Calculated properties

DFT-r2SCAN run on Al1 Ga2 Ta2 in C2/c, no. 15 finished: unsigned quadrupole coupling constant (QCC) of Ga = 20.4 MHz, highest nuclear quadrupole resonance frequency of gallium = 11.3 MHz, principal component of the electric field gradient at the aluminum site = 2.26 ×10²¹ V/m², asymmetry parameter η of the Al EFG tensor = 0.59, unsigned quadrupole coupling constant (QCC) of Al = 8.03 MHz, highest nuclear quadrupole resonance frequency of aluminum = 2.27 MHz
DFT-r2SCAN run on Cu1 Lu3 Ru2 in P4/mmm, no. 123 finished: unsigned quadrupole coupling constant (QCC) of Cu = 16.5 MHz, highest nuclear quadrupole resonance frequency of copper = 8.26 MHz
DFT-r2SCAN run on As1 Ca1 Pd1 in P-6m2, no. 187 finished: unsigned quadrupole coupling constant (QCC) of As = 18.4 MHz, highest nuclear quadrupole resonance frequency of arsenic = 9.21 MHz
DFT-r2SCAN run on Au1 Hf1 Pd1 in I4mm, no. 107 finished: unsigned quadrupole coupling constant (QCC) of Pd = 95.3 MHz, highest nuclear quadrupole resonance frequency of palladium = 28.6 MHz
r2SCAN+rVV10 run on C14H12BrNO in P-1, no. 2 finished: unsigned quadrupole coupling constant (QCC) of N = 5.09 MHz, highest nuclear quadrupole resonance frequency of nitrogen = 4.09 MHz, principal component of the electric field gradient at the bromine site = 72.8 ×10²¹ V/m², asymmetry parameter η of the Br EFG tensor = 0.04, unsigned quadrupole coupling constant (QCC) of Br = 544 MHz, highest nuclear quadrupole resonance frequency of bromine = 272 MHz
r2SCAN+rVV10 run on Sr5OS4 in I4 finished: unsigned quadrupole coupling constant (QCC) of S = 1.78 MHz, highest nuclear quadrupole resonance frequency of sulfur = 0.900 MHz
DFT-r2SCAN run on Al4 Fe7 Zn1 in P-3m1, no. 164 finished: unsigned quadrupole coupling constant (QCC) of Zn = 8.58 MHz, highest nuclear quadrupole resonance frequency of zinc = 2.58 MHz
DFT-r2SCAN run on Cr4 Mo1 Zr1 in F-43m, no. 216 finished: unsigned quadrupole coupling constant (QCC) of Mo = 0.582 MHz, highest nuclear quadrupole resonance frequency of molybdenum = 0.175 MHz, principal component of the electric field gradient at the chromium site = -1.96 ×10²¹ V/m², asymmetry parameter η of the Cr EFG tensor = 0.38, unsigned quadrupole coupling constant (QCC) of Cr = 7.12 MHz, highest nuclear quadrupole resonance frequency of chromium = 3.64 MHz
DFT-r2SCAN run on Ca1 Ge2 N4 Sr1 in I-4, no. 82 finished: unsigned quadrupole coupling constant (QCC) of Ca = 5.49 MHz, highest nuclear quadrupole resonance frequency of calcium = 1.18 MHz, principal component of the electric field gradient at the nitrogen site = 4.49 ×10²¹ V/m², asymmetry parameter η of the N EFG tensor = 0.47, unsigned quadrupole coupling constant (QCC) of N = 2.22 MHz, highest nuclear quadrupole resonance frequency of nitrogen = 1.92 MHz
DFT-r2SCAN run on Al3 Ga1 Ti2 in Cmmm, no. 65 finished: unsigned quadrupole coupling constant (QCC) of Ga = 31.2 MHz, highest nuclear quadrupole resonance frequency of gallium = 16.1 MHz
DFT-r2SCAN run on Cu9 Sc2 Zr1 in R-3m, no. 166 finished: unsigned quadrupole coupling constant (QCC) of Zr = 23.2 MHz, highest nuclear quadrupole resonance frequency of zirconium = 6.96 MHz
DFT-r2SCAN run on Ba2Cu4BiSb3 in P-4m2 finished: unsigned quadrupole coupling constant (QCC) of Bi = 753 MHz, highest nuclear quadrupole resonance frequency of bismuth = 125 MHz
DFT-r2SCAN run on Ir6 Mo1 Ta1 in P4/mmm, no. 123 finished: unsigned quadrupole coupling constant (QCC) of Mo = 0.147 MHz, highest nuclear quadrupole resonance frequency of molybdenum = 0.044 MHz
DFT-r2SCAN run on Cu1 Pt1 Si2 Zr1 in I-4m2, no. 119 finished: unsigned quadrupole coupling constant (QCC) of Cu = 9.23 MHz, highest nuclear quadrupole resonance frequency of copper = 4.61 MHz
r2SCAN+U run on Cr1 F1 Mo1 O4 in P4/nmm, no. 129 finished: unsigned quadrupole coupling constant (QCC) of Mo = 4.82 MHz, highest nuclear quadrupole resonance frequency of molybdenum = 1.45 MHz, principal component of the electric field gradient at the oxygen site = 4.77 ×10²¹ V/m², asymmetry parameter η of the O EFG tensor = 0.25, unsigned quadrupole coupling constant (QCC) of O = 2.95 MHz, highest nuclear quadrupole resonance frequency of oxygen = 0.875 MHz
DFT-r2SCAN run on La2ScPd3Ga4 in P-4m2 finished: unsigned quadrupole coupling constant (QCC) of Sc = 1.46 MHz, highest nuclear quadrupole resonance frequency of scandium = 0.314 MHz
DFT-r2SCAN run on Hf3 Nb1 Ru2 in P4/mmm, no. 123 finished: unsigned quadrupole coupling constant (QCC) of Ru = 13.5 MHz, highest nuclear quadrupole resonance frequency of ruthenium = 4.06 MHz
DFT-r2SCAN run on Ca1 Ga2 Pd1 Pt1 in I-4m2, no. 119 finished: unsigned quadrupole coupling constant (QCC) of Pd = 30.4 MHz, highest nuclear quadrupole resonance frequency of palladium = 9.12 MHz, principal component of the electric field gradient at the gallium site = 2.16 ×10²¹ V/m², asymmetry parameter η of the Ga EFG tensor = 0.21, unsigned quadrupole coupling constant (QCC) of Ga = 8.92 MHz, highest nuclear quadrupole resonance frequency of gallium = 4.50 MHz
DFT-r2SCAN run on Mg1 Ti1 Zr1 in P4/nmm, no. 129 finished: unsigned quadrupole coupling constant (QCC) of Zr = 13.3 MHz, highest nuclear quadrupole resonance frequency of zirconium = 3.98 MHz, principal component of the electric field gradient at the titanium site = 0.38 ×10²¹ V/m², asymmetry parameter η of the Ti EFG tensor = 0.00, unsigned quadrupole coupling constant (QCC) of Ti = 2.29 MHz, highest nuclear quadrupole resonance frequency of titanium = 0.491 MHz
DFT-r2SCAN run on Cu1 S1 Se2 Sn1 Y1 in Cmcm, no. 63 finished: unsigned quadrupole coupling constant (QCC) of S = 10.3 MHz, highest nuclear quadrupole resonance frequency of sulfur = 5.48 MHz
DFT-r2SCAN run on Ga12 In1 Zn6 in R-3m, no. 166 finished: unsigned quadrupole coupling constant (QCC) of In = 238 MHz, highest nuclear quadrupole resonance frequency of indium = 39.6 MHz
DFT-r2SCAN run on Hf1 Zn2 Zr6 in P-1, no. 2 finished: unsigned quadrupole coupling constant (QCC) of Zn = 3.74 MHz, highest nuclear quadrupole resonance frequency of zinc = 1.10 MHz
DFT-r2SCAN run on BaAgZnGe2 in I-4m2 finished: unsigned quadrupole coupling constant (QCC) of Ge = 28.2 MHz, highest nuclear quadrupole resonance frequency of germanium = 4.62 MHz
DFT-r2SCAN run on Ag2 Ga1 La1 Sn1 in P4/nmm, no. 129 finished: unsigned quadrupole coupling constant (QCC) of Ga = 20.6 MHz, highest nuclear quadrupole resonance frequency of gallium = 10.3 MHz, principal component of the electric field gradient at the tin site = 5.51 ×10²¹ V/m², asymmetry parameter η of the Sn EFG tensor = 0.00